Computed values

When Fe3CoB2 (space group Fmm2, No. 42) is calculated with HSEsol, the unit-cell volume is 218.0 Å³, the number of atoms in the cell is 24 and the volume per atom is 9.083 Å³.
When BeAs2 (space group P21/c, No. 14) is calculated with PET-OMat-S (machine-learned potential), the unit-cell volume is 473.4 Å³ and the number of formula units Z is 8.
We ran r²SCAN on ordered Ga0.25Al0.25In0.5Sb0.25As0.75 (space group Pmm2, No. 25) and found that its unit-cell volume (8 atoms) is 216.1 Å³.
We ran PBEsol on Sc2RuNi (space group Fm-3m, No. 225) and found that its unit-cell volume (16 atoms) is 248.8 Å³.
When ZnSnS (space group Pmm2) is calculated with r2SCAN+rVV10, the unit-cell volume (78 atoms) is 1696 Å³ and the volume per atom is 21.74 Å³.
We ran r2SCAN0 on Cs2AgVS4 (space group Fddd, No. 70) and found that its unit-cell volume (64 atoms) is 2027 Å³.
When HfNi2B2 (space group I4/mmm, No. 139) is calculated with r²SCAN, the unit-cell volume is 100.9 Å³ and the number of atoms in the cell is 10.
When PmHBr2 (space group R3m, No. 160) is calculated with r2SCAN+rVV10, the unit-cell volume (hexagonal axes, Z = 3) is 283.0 Å³ and the volume per atom is 23.58 Å³.
When NbV2Mn3 (space group P4/mmm) is calculated with r²SCAN, the unit-cell volume is 84.66 Å³ and the number of atoms in the cell is 6.
We ran r²SCAN on Sn6C5Ge (space group P31m, No. 157) and found that its unit-cell volume (Z = 1) is 213.4 Å³.
We ran MACE-MPA-0 (machine-learned potential) on Mn2NiAl3 (space group P4/mmm, No. 123) and found that its unit-cell volume is 77.57 Å³ and its number of atoms in the cell is 6.
We ran AFQMC on MgO (space group Fm-3m, No. 225) and found that its unit-cell volume (Z = 4) is 74.59 Å³.